With DFT-r2SCAN, we obtain for orthorhombic Ge2 Rb1 Sr1 (Cmcm, no. 63) a unit cell volume of 534.2 Å³ and a number of atoms in the cell of 16.
Calculations on LaRuPd2Al4 (R-3m) with DFT-r2SCAN yield a unit-cell volume (hexagonal axes) of 429.4 Å³ and a number of formula units Z of 3.
With DFT-r2SCAN, we obtain for Ta4BeB3 (Amm2) a cell volume (16 atoms) of 185.3 Å³.
Calculations on monoclinic Hg1 Se1 Te1 Zn1 (Cm, no. 8) with DFT-r2SCAN yield a volume of the conventional unit cell of 458.9 Å³ and a number of atoms in the cell of 16.
With DFT-HSE06, we obtain for trigonal Ca5 O15 Sb4 (P$\bar{3}$c1, no. 165) a cell volume (Z = 2) of 592.8 Å³ and a volume per atom of 12.35 Å³.
With r2SCAN+U, we obtain for orthorhombic Cu2 F8 Pa1 (Fmm2, no. 42) a conventional cell volume (Z = 4) of 568.5 Å³.
With DFT (LDA), we obtain for triclinic Au1 Cl6 Zr1 (P$\bar{1}$, no. 2) a unit cell volume (Z = 1) of 184.2 Å³ and a volume per atom of 23.02 Å³.
With PET-MAD-S 1.6 (machine-learned potential), we obtain for monoclinic Al2 Mg2 Zn1 (P2/m, no. 10) (remark: doubtful) a volume of the conventional unit cell of 89.49 Å³, a number of formula units Z of 1 and a volume per atom of 17.90 Å³.
Calculations on ZnGa2TiO6 (Cm) with DFT-r2SCAN yield a volume of the conventional unit cell (160 atoms) of 1707 Å³.
With r2SCAN+rVV10, we obtain for monoclinic P5 Sb1 (Cm, no. 8) a conventional cell volume of 279.4 Å³ and a number of formula units Z of 2.
Calculations on tetragonal H6 Ir1 Mg1 Rh1 (I4mm, no. 107) with DFT-PBEsol yield a unit cell volume (Z = 2) of 155.3 Å³.
Calculations on hexagonal Ga1 Mg1 N2 Ti4 (P$\bar{6}$m2, no. 187) with DFT-r2SCAN yield a unit cell volume (8 atoms) of 109.8 Å³.